Computed values

Ge2SiAs3 (C2/m) was studied in r²SCAN+rVV10, where its unit cell volume (Z = 4) equals 558.2 Å³. Within r²SCAN+rVV10, CsScI3 (P63/mmc) is found to have a volume of the conventional unit cell of 797.8 Å³ and a number of atoms in the cell of 20. Sr2SiSe4 (P21/c) was studied in HSEsol, where its cell volume equals 761.3 Å³ and its number of formula units Z equals 4. Within r²SCAN+rVV10, SrSbSe2F (P4/nmm) is found to have a cell volume (10 atoms) of 238.6 Å³. Within r2SCAN meta-GGA, TiTaPtAl3 (Amm2) is found to have a cell volume V (Z = 2) of 187.0 Å³. PtGe (P63mc) was studied in DFT (PBEsol), where its volume of the unit cell equals 67.41 Å³ and its number of atoms in the cell equals 4. ordered CdTe0.75S0.25 (Cm) was studied in r²SCAN+rVV10, where its conventional cell volume (16 atoms) equals 514.1 Å³. Within MACE-MPA-0 (machine-learned potential), BaLa2SnO6 (R3) is found to have a cell volume V (hexagonal axes, Z = 3) of 524.0 Å³.